DFT results

We ran r²SCAN, from the Fermi surface on tetragonal intermetallic LaIrGa6 [P4/mmm] and found that its ⟨ωp⟩ is 4.90 eV. We ran DD-r²SCANH with spin-orbit coupling on β-GaN and found that its theoretical Eg is 3.53 eV. As measured, it has a band gap of 3.3 eV (zincblende, 0 K, direct).